compound & symmetry & case & functional & remark & result \\
\hline
ZnZrO$_3$ & Pnma, no. 62 & - & DFT-PBEsol & - & density 5.990 g/cm³; mean distance to the nearest neighbour 2.018 Å; lattice constant a 5.387 Å; lattice constant b 7.904 Å; lattice constant c 5.328 Å; mean distance from the Zn site to its 8 nearest neighbours 2.426 Å \\
Mg2TaN3 & Cmc21 & - & DFT-PBEsol & - & density 5.73 g/cm³; energy above competing phases 91 meV/atom \\
non-crystalline Al$_{0.55}$Hf$_{0.28}$Ti$_{0.17}$O$_{1.725}$ & - & - & r²SCAN+rVV10 & a learned potential made the glass & density 5.474 g/cm³; Young's modulus 150 GPa; mean coordination of the cations 5.33; mean bond length 1.936 Å; formation energy -3.38 eV/atom \\
Co$_4$GeB & Pnma, no. 62 & no spin & DFT-r2SCAN & - & density 8.94 g/cm³; cohesive energy 4.73 eV/atom; states at Fermi level 1.574 per eV per atom \\